Calculated properties

Ni(111) on ZrO2-ended BaZrO3(001) (cubic perovskite structure)
functional: r2SCAN+rVV10 with HSE06 band edges
electron barrier height: 1.75 eV

BN(110) (F4̄3m) covered by Er(101̄1) (P6₃/mmc)
functional: r2SCAN+rVV10 with HSE06 band edges
remark: this method failed a lab check: a barrier's change between two metals on one substrate; 4f levels left out
electron barrier height: 2.67 eV
hole barrier height: 3.12 eV

TiO₂(100) (P4₂/mnm) covered by Ni₃P(100) (I4̄), fit 2
functional: r2SCAN+rVV10 with HSE06 band edges
remark: this method failed a lab check: a barrier's change between two metals on one substrate
electron barrier height: 0.471 eV
hole barrier height: 2.90 eV

HfSe₃(001) (P2₁/m) covered by ZrNi₃(0001) (P6₃/mmc)
functional: r2SCAN+rVV10 with HSE06 band edges
remark: this method failed a lab check: a barrier's change between two metals on one substrate
electron barrier height: 0.00 eV
hole barrier height: 0.83 eV

amorphous La0.8Mg0.2O1.02N0.25 on GaN
functional: r2SCAN with hybrid band edges
remark: a learned potential made the glass; this method failed a lab check: barrier for electrons
conduction band offset (CBO, barrier for electrons): 0.914 eV

NbIr on ZnO(0001)
functional: r2SCAN with HSE06 band edges
remark: this method failed its lab check
electron barrier height: -0.73 eV
hole barrier height: 3.23 eV

Fm-3m ScB12(110) on I-43d Th3Sb4(110)
functional: r2SCAN+rVV10 with HSE06 band edges
remark: this method failed a lab check: a barrier's change between two metals on one substrate
electron barrier height: -0.16 eV
hole barrier height: 0.30 eV

Fm-3m Al(111) on Cmc21 Al4CO4(110)
functional: r2SCAN+rVV10 with HSE06 band edges
remark: this method failed a lab check: a barrier's change between two metals on one substrate
electron barrier height: 1.74 eV
hole barrier height: 3.47 eV

Al₂O₃(011̄2) (R3̄c) covered by FeNi₃(100) (Pm3̄m), fit 2
functional: r2SCAN+rVV10 with HSE06 band edges
remark: this method failed a lab check: a barrier's change between two metals on one substrate
electron barrier height: 3.73 eV
hole barrier height: 4.47 eV

BaTiO₃(100) (Amm2) covered by Ni₃Sn₄(001) (C2/m)
functional: r2SCAN+rVV10 with HSE06 band edges
remark: this method failed a lab check: a barrier's change between two metals on one substrate
electron barrier height: 0.26 eV
hole barrier height: 3.25 eV

Zr₂Pd/SiGe(100)
functional: r2SCAN with HSE06 band edges
remark: this method failed its lab check
electron barrier height: 0.35 eV
hole barrier height: 0.68 eV

WSe₂(0001) (P6₃/mmc) covered by La(0001) (P6₃/mmc)
functional: r2SCAN+rVV10 with HSE06 band edges
remark: this method failed a lab check: a barrier's change between two metals on one substrate
electron barrier height: 0.443 eV
hole barrier height: 0.972 eV